Computed values

MgZnGa (No. 187) was studied in r²SCAN, where its states at the Fermi level per eV per atom of its element (Zn 3d) equals 0.011, its states at the Fermi level per eV per atom of its element (Ga 4s) equals 0.064 and its states at the Fermi level per eV per atom of its element (Ga 4p) equals 0.39.
In(NH₃)(NH₂)F₂ (No. 14) was studied in r²SCAN+rVV10, where its elastic constant (C46) equals 3.6 GPa.
MoPd₂Au₂ (No. 164) was studied in r²SCAN, where its resistivity times mean free path along worst axis equals 18.7 ×10⁻¹⁶ Ω m².
Within r²SCAN+rVV10, LaSe₂ (No. 28) is found to have a computed least direct gap of 0.88 eV.
Ca₂Ge₂O₆(O₂) (No. 2) was studied in r²SCAN, where its density equals 3.61 g/cm³ and its cohesive energy equals 4.94 eV/atom.
MnTaS4 (C2/m) was studied in r²SCAN+rVV10, where its permittivity at 633 nm (ε1) equals 8.3 and its permittivity at 633 nm (ε2) equals 9.6.
Li₂BaMg₂Ge₂ (No. 166) was studied in r²SCAN+rVV10, where its shear modulus equals 34 GPa and its Young's modulus equals 80 GPa.
Within r²SCAN, HfCrFeAl (F-43m) is found to have an effective density of valence states at 300 K of 2.3e+19 per cm³, a distance to the next valence band of its spin of 0.00 eV and a distance to the valence top of the other spin of 0.51 eV.